r2SCAN+rVV10 run on Ba₃Ge₄Te (R3c) finished: unit-cell volume (hexagonal axes) = 1661 Å³, number of formula units Z = 6, volume per atom = 34.61 Å³
r2SCAN run on Pt12CuIn3 (P4/mmm) finished: unit cell volume (Z = 1) = 252.0 Å³